Calculated properties

At the DFT (r2SCAN) level, Sr2YAsO6 [R-3] shows a mean Bader basin volume (Sr) of 16.3 Å³, a mean Bader basin volume (Y) of 11.6 Å³, a mean Bader basin volume (As) of 5.8 Å³ and a mean Bader basin volume (O) of 13.2 Å³. At the r2SCAN+U level, Ca2CoNbO6 [No. 14] shows a mean Bader basin volume (Ca) of 11.2 Å³, a mean Bader basin volume (Co) of 7.1 Å³, a mean Bader basin volume (Nb) of 8.7 Å³ and a mean Bader basin volume (O) of 12.0 Å³. At the DFT (r2SCAN) level, Sr3Mg7Zn2 [R-3m] shows a mean Bader basin volume (Sr) of 24.0 Å³, a mean Bader basin volume (Mg) of 23.5 Å³ and a mean Bader basin volume (Zn) of 47.5 Å³. At the DFT (r2SCAN) level, Sc3Mg2 [No. 123] shows a mean Bader basin volume (Sc) of 20.0 Å³ and a mean Bader basin volume (Mg) of 28.1 Å³. At the DFT (r2SCAN) level, Ca4Zn3F14 [No. 189] shows a mean Bader basin volume (Ca) of 11.5 Å³, a mean Bader basin volume (Zn) of 8.2 Å³ and a mean Bader basin volume (F) of 12.8 Å³. At the DFT (r2SCAN) level, InB4O7 [Pmn21] shows a mean Bader basin volume (In) of 16.9 Å³, a mean Bader basin volume (B) of 1.2 Å³ and a mean Bader basin volume (O) of 11.4 Å³. According to r2SCAN+rVV10, K3YAs2S8 [No. 15] has a mean Bader basin volume (K) of 21.5 Å³, a mean Bader basin volume (Y) of 14.7 Å³, a mean Bader basin volume (As) of 13.9 Å³ and a mean Bader basin volume (S) of 32.6 Å³. At the DFT (r2SCAN) level, Ti2TaP2 [No. 127] shows a mean Bader basin volume (Ti) of 9.8 Å³, a mean Bader basin volume (Ta) of 17.3 Å³ and a mean Bader basin volume (P) of 18.1 Å³.